DFT results

* BeCdGe2As4 (space group I-4), +1% uniaxial strain along [001]: DFT-PBEsol strain energy Es 0.498 meV/atom, longitudinal stress in uniaxial tension (+) or compression (−) 0.728 GPa
* CdZnMg2Te4 (space group Pm), +1.2% biaxial strain in the (001) plane: DFT (r2SCAN) strain energy Es 1.925 meV/atom, average of the two in-plane principal stresses (tension taken as positive) 0.777 GPa
* AlScN2 (space group P3m1), -2.25% uniaxial strain along [11-20]: DFT-PBEsol strain energy Es 3.541 meV/atom, longitudinal stress in uniaxial tension (+) or compression (−) -4.145 GPa
* Ti2N2S (space group Cmc21), +2% uniaxial strain along [001], other dimensions held: DFT-PBEsol strain energy Es 1.792 meV/atom, longitudinal stress in uniaxial tension (+) or compression (−) 1.666 GPa
* AlIn4P4As (space group Imm2), +3% biaxial strain in the (010) plane, other dimensions held: PET-OMAD-S (machine-learned potential) strain energy Es 20.08 meV/atom, average of the two in-plane principal stresses (tension taken as positive) 4.090 GPa
* Cd2HgZn3S6 (space group P3m1), +2% biaxial strain in the (10-10) plane, other dimensions held: DFT (r2SCAN) strain energy Es 8.424 meV/atom, average of the two in-plane principal stresses (tension taken as positive) 2.877 GPa
* CsCl-type RuSi (space group Pm-3m), +2.25% shear strain between [110] and [001]: PET-OMAD-S (machine-learned potential) strain energy Es 1.795 meV/atom, shear stress component 2.084 GPa
* WO2 (space group Fm-3m), +0.5% biaxial strain in the (001) plane: PET-MAD-S 1.6 (machine-learned potential) strain energy Es 0.978 meV/atom, average of the two in-plane principal stresses (tension taken as positive) 3.198 GPa
* Sn4PdRhBa2 (space group Amm2), +3% biaxial strain in the (100) plane, other dimensions held: DFT (r2SCAN) strain energy Es 16.42 meV/atom, average of the two in-plane principal stresses (tension taken as positive) 3.132 GPa
* SnCuLiMgS4 (space group I-4), +2% biaxial strain in the (001) plane: DFT-PBEsol strain energy Es 2.858 meV/atom, average of the two in-plane principal stresses (tension taken as positive) 1.076 GPa
* Fe3CrLi4O8 (space group P2/m), -2.4% biaxial strain in the (001) plane: CHGNet 0.3.0 (machine-learned potential) strain energy Es 8.488 meV/atom, average of the two in-plane principal stresses (tension taken as positive) -6.106 GPa
* Hf2S3Te (space group C2/m), +1% uniaxial strain along [010]: r2SCAN+D3(BJ) strain energy Es 0.824 meV/atom, longitudinal stress in uniaxial tension (+) or compression (−) 1.199 GPa
* PbSn3Cs4Sb4 (space group P3m1), -1.6% biaxial strain in the (10-10) plane: DFT-PBEsol strain energy Es 2.214 meV/atom, average of the two in-plane principal stresses (tension taken as positive) -0.552 GPa
* Cu2HgSiSe4 (space group I-42m), -3% biaxial strain in the (001) plane: PBEsol+D3(BJ) strain energy Es 9.000 meV/atom, average of the two in-plane principal stresses (tension taken as positive) -2.272 GPa
* wurtzite CuH, +1.2% biaxial strain in the (0001) plane: SevenNet-l3i5+D3(BJ) (machine-learned potential) strain energy Es 0.931 meV/atom, average of the two in-plane principal stresses (tension taken as positive) 1.662 GPa
* SiGe9 (space group I-4m2), +0.8% uniaxial strain along [110]: PET-OMAD-S (machine-learned potential) strain energy Es 0.371 meV/atom, longitudinal stress in uniaxial tension (+) or compression (−) 0.652 GPa
* Al3Ga2InAs4Sb2 (space group Cm), +3% uniaxial strain along [100], other dimensions held: DFT-PBEsol strain energy Es 7.652 meV/atom, longitudinal stress in uniaxial tension (+) or compression (−) 3.106 GPa
* CaSiF6 (space group R-3), -1% uniaxial strain along [0001]: DFT-PBEsol (remark: doubtful: the pseudopotential, basis or grid may have caused an error) strain energy Es 0.193 meV/atom
* In2Pt2CdMg (space group P-4m2), -2% biaxial strain in the (001) plane: DFT (r2SCAN) (remark: doubtful) strain energy Es 6.155 meV/atom
* AuBa2Sb (space group Fm-3m), +4.5% biaxial strain in the (001) plane, other dimensions held: DFT (LDA) strain energy Es 35.84 meV/atom, average of the two in-plane principal stresses (tension taken as positive) 3.712 GPa
* moganite (SiO2), -1.5% uniaxial strain along [100]: BKS (force field) (remark: doubtful) strain energy Es 0.947 meV/atom, longitudinal stress in uniaxial tension (+) or compression (−) -1.694 GPa
* cubic Cu3N, +1.6% biaxial strain in the (110) plane: MS-B86bl strain energy Es 1.324 meV/atom, average of the two in-plane principal stresses (tension taken as positive) 1.683 GPa
* MoNbAs4 (space group P2/m), +1.5% shear strain between [010] and [001]: PET-OMat-S (machine-learned potential) strain energy Es 1.375 meV/atom, shear stress component 1.645 GPa
* PtNi3La4O10 (space group P-1), -3% biaxial strain in the (001) plane: SevenNet-l3i5 (machine-learned potential) strain energy Es 12.33 meV/atom, average of the two in-plane principal stresses (tension taken as positive) -5.032 GPa
* CuLaSrS3 (space group Cmcm), -0.8% uniaxial strain along [010]: DFT (r2SCAN) strain energy Es 0.289 meV/atom, longitudinal stress in uniaxial tension (+) or compression (−) -0.417 GPa
* D022 Al3V, -0.8% uniaxial strain along [100]: hybrid DFT (HSE06) strain energy Es 0.582 meV/atom, longitudinal stress in uniaxial tension (+) or compression (−) -1.625 GPa
* Sr2ZnO2Br2 (space group C2/m), +0.5% biaxial strain in the (100) plane: DFT-PBEsol strain energy Es 0.219 meV/atom, average of the two in-plane principal stresses (tension taken as positive) 0.326 GPa
* Cs2PoBrCl5 (space group I4mm), +1% biaxial strain in the (100) plane: PET-MAD-S 1.6 (machine-learned potential) strain energy Es 0.467 meV/atom, average of the two in-plane principal stresses (tension taken as positive) 0.224 GPa
* Sn2GeSSe5 (space group P3m1), +3.6% shear strain between [11-20] and [1-100]: DFT (LDA) strain energy Es 3.506 meV/atom, shear stress component 1.363 GPa
* Zr6N (space group P-31m), -0.5% uniaxial strain along [11-20]: SevenNet-0 (machine-learned potential) strain energy Es 0.048 meV/atom, longitudinal stress in uniaxial tension (+) or compression (−) -0.148 GPa
* K2GeBr4 (space group C2/m), +1% biaxial strain in the (001) plane: DFT (r2SCAN) strain energy Es 0.573 meV/atom, average of the two in-plane principal stresses (tension taken as positive) 0.283 GPa
* TlK2Cl3 (space group Immm), +0.5% biaxial strain in the (100) plane: DFT-PBEsol strain energy Es 0.162 meV/atom, average of the two in-plane principal stresses (tension taken as positive) 0.166 GPa